DFT results

1. Fe$_{5}$O$_{24}$P$_{6}$Sn (R3, rhombohedral): HSE sizes of the largest moments within atomic spheres (Fe) 4.17 μB
2. CaCl$_{6}$Co$_{2}$ (C2/m, monoclinic): HSE sizes of the largest moments within atomic spheres (Co) 2.60 μB